Computed values

r2SCAN+rVV10 run on Al0.38B0.37Si0.25O1.625 glass (remark: a learned potential made the glass) finished: specific heat capacity in the harmonic approximation at 500 K = 1.07 kJ/(kg K), specific heat capacity in the harmonic approximation at 600 K = 1.14 kJ/(kg K)
r2SCAN+rVV10 run on Zn0.6In0.24W0.16O1.44 glass (remark: a learned potential made the glass) finished: specific heat capacity in the harmonic approximation at 500 K = 0.461 kJ/(kg K), specific heat capacity in the harmonic approximation at 600 K = 0.475 kJ/(kg K)
r2SCAN+rVV10 run on amorphous Si61Al27B12 oxide (remark: a learned potential made the glass) finished: specific heat capacity in the harmonic approximation at 500 K = 1.00 kJ/(kg K), specific heat capacity in the harmonic approximation at 600 K = 1.07 kJ/(kg K)
r2SCAN+rVV10 run on Ta0.6Nb0.23La0.17O2.33 glass (remark: a learned potential made the glass) finished: specific heat capacity in the harmonic approximation at 100 K = 0.147 kJ/(kg K), specific heat capacity in the harmonic approximation at 150 K = 0.212 kJ/(kg K), specific heat capacity in the harmonic approximation at 200 K = 0.262 kJ/(kg K), specific heat capacity in the harmonic approximation at 250 K = 0.299 kJ/(kg K), specific heat capacity in the harmonic approximation at 300 K = 0.327 kJ/(kg K), specific heat capacity in the harmonic approximation at 400 K = 0.364 kJ/(kg K)